First-principles data

| Crystal | Space group | Case | Functional | Result |
|---|---|---|---|---|
| chalcopyrite BeP2Si | - | Be_i defect | r2SCAN with HSE06 band edges | unpaired electron number in the q = +2 state 0.00; unpaired electron number in the q = +1 state 1; unpaired electron number in the q = 0 state 0.00 |
| Mg2GeSe4 | Pnma | Sb on Ge's site | r2SCAN with HSE06 band edges | unpaired electron number in the q = +1 state 0.00; unpaired electron number in the q = 0 state 1; unpaired electron number in the q = -1 state 0.00 |